Calculated properties

| Crystal | Symmetry | Functional | Result |
|---|---|---|---|
| Tl3AgMn2Cl8 | P-3m1 | r2SCAN+U+rVV10 | avg. Bader vol. (Tl) 33.0 Å³; avg. Bader vol. (Ag) 18.3 Å³; avg. Bader vol. (Mn) 13.6 Å³; avg. Bader vol. (Cl) 31.3 Å³ |
| MgNi3Sc4 | Im-3m | LDA | average volume per atom 15.8 Å³/atom |